Simulation summary

Zn₂MnO₃ (Cmc2₁)
functional: HSE06
unit cell volume (24 atoms): 297.6 Å³

HfAgSn (P6₃mc)
functional: MACE-MPA-0 (machine-learned potential)
unit cell volume: 125.0 Å³
number of formula units Z: 2

A-type Y2O3 (P-3m1)
functional: SevenNet-0 (machine-learned potential)
unit cell volume (5 atoms): 69.58 Å³

AgAl₆ (I4/mmm)
functional: EAM (force field)
unit cell volume: 232.8 Å³
number of atoms in the cell: 14

Ca8Pd5Au (I-4)
functional: r2SCAN
unit cell volume (Z = 2): 698.9 Å³

Pd₂Pt₃Al₂ (C2/m)
functional: r2SCAN
unit cell volume (14 atoms): 208.3 Å³
volume per atom: 14.88 Å³

PrCr₂B₂ (Fddd)
functional: PBE
unit cell volume (40 atoms): 567.6 Å³

Ta2Ru (P4/mmm)
functional: HSE06
unit cell volume: 98.39 Å³
number of atoms in the cell: 6